Calculated properties

Formula, Space group, System, Functional, Remark, ΔE_f [eV atom⁻¹], measured
Rb2CuCr4O14·2H2O, P-1, -, r2SCAN+U, -, -1.57, -
SbTaO₄, "Cmc2₁, #36", -, SevenNet-l3i5 (machine-learned potential), doubtful, -2.18, -
Gd3Tl5, Cmcm, -, DFT-r2SCAN, -, -0.40, -
Ba₃Fe₂Ge₄O₁₄, "C2, #5", -, r2SCAN+U, -, -2.31, -
K₃CuSb₂, "C2/c, #15", -, DFT-r2SCAN, -, -0.36, -
Y₆PO₁₂, "R3̄, #148", -, DFT-PBEsol, -, -3.24, -
HfWCu, P4/nmm, -, RPA@r2SCAN, doubtful: it includes the strain energy of another functional's geometry, -0.09, -
CoNi₃Ge₂, "P3m1, #156", -, PET-OMat-S (machine-learned potential), -, -0.23, -
YTi₂O₅, "Pmmn, #59", -, DFT-r2SCAN, -, -3.43, -
Pb₂Mg₂Sn₂Te₃Se₃, "Pm, #6", superlattice period 1 + 1, PET-OMat-S (machine-learned potential), -, -0.58, -
Hf₂MnCo₃, "P6₃/mmc, #194", -, DFT-HSE06, not the ground state; doubtful: it includes the strain energy of another functional's geometry, -0.14, -
rock-salt yttrium monophosphide, -, -, r2SCAN+rVV10, -, -1.89, formation enthalpy -73.7 kcal/mol (NaCl type)
Ca₂Cu₂S₃, "P6₃/mmc, #194", -, DFT-r2SCAN, -, -1.47, -
In₈PbSb, "P4/m, #83", -, DFT-r2SCAN, -, 0.03, -
IrZn, "C2/m, #12", -, DFT-r2SCAN, -, -0.24, -
chalcopyrite zinc silicon nitride, -, -, DFT-r2SCAN, -, -0.96, -